At the r2SCAN+rVV10 level, CsRb2TlBi2 (space group Ibam) shows an energy above the ground-state hull of 47 meV/atom, a cohesive energy of 2.04 eV per atom, a density of 5.37 g/cm^3 and a DFT+SOC formation energy of -0.421 eV per atom. According to r2SCAN+U, the calcium silver copper fluoride CaAgCu<sub>2</sub>F<sub>8</sub> (space group I-4) has an energy above the ground-state hull of 109 meV/atom and a density of 4.62 g/cm^3. At the r²SCAN level, CsEuO<sub>8</sub>Se<sub>2</sub> (space group R-3) shows an energy above the ground-state hull of 0.0 meV/atom, a cohesive energy of 4.10 eV per atom and a density of 4.24 g/cm^3. At the r2SCAN+rVV10 level, Sr3GaBi (space group C2/m) shows an energy above the ground-state hull of 116 meV/atom, a cohesive energy of 2.96 eV per atom, a density of 4.86 g/cm^3 and a DFT+SOC formation energy of -0.669 eV per atom. At the r2SCAN+rVV10 level, the cesium calcium terbium chloride CsCaTbCl<sub>6</sub> (space group P312) (remark: 4f levels left out) shows an energy above the ground-state hull of 44 meV/atom and a density of 2.85 g/cm^3. At the r²SCAN level, the silver palladium chloride Ag<sub>2</sub>PdCl<sub>6</sub> (space group Pnnm) shows an energy above the ground-state hull of 0.0 meV/atom, a cohesive energy of 2.59 eV per atom and a density of 4.06 g/cm^3. According to r2SCAN+rVV10, the thallium lanthanum plutonium telluride Tl<sub>3</sub>La<sub>2</sub>PuTe<sub>6</sub> (space group C2/m) has an energy above the ground-state hull of 0.0 meV/atom, a cohesive energy of 4.08 eV per atom, a density of 7.16 g/cm^3 and a DFT+SOC formation energy of -1.183 eV per atom. At the r2SCAN+U+rVV10 level, Br<sub>5</sub>ClCs<sub>2</sub>Mo (space group Fmm2) shows an energy above the ground-state hull of 2 meV/atom and a density of 4.43 g/cm^3. According to r2SCAN+rVV10, C20H18B2N2O12 (space group P-1) has an energy above the ground-state hull of 205 meV/atom, a cohesive energy of 5.27 eV per atom and a density of 1.68 g/cm^3. According to r2SCAN+rVV10, the uranium zirconium selenide UZr<sub>2</sub>Se<sub>6</sub> (space group P-31m) has an energy above the ground-state hull of 35 meV/atom, a cohesive energy of 5.31 eV per atom, a density of 6.03 g/cm^3 and a DFT+SOC formation energy of -1.521 eV per atom. According to r2SCAN+U, the barium lanthanum iron oxide Ba<sub>6</sub>La<sub>2</sub>Fe<sub>4</sub>O<sub>15</sub> (space group Cc) has an energy above the ground-state hull of 0.0 meV/atom and a density of 5.94 g/cm^3. According to r²SCAN, BaLaMgO<sub>6</sub>Ru (space group I-4) has an energy above the ground-state hull of 14 meV/atom, a cohesive energy of 5.76 eV per atom and a density of 6.53 g/cm^3.